Computed values

In2Ni2Ga2O9 (Pbam); r2SCAN; largest spin moment on one atom 1.090 μB